Simulation summary

## Na5Co2F12 (No. 1)
r²SCAN+U results
formation energy: -2.55 eV per atom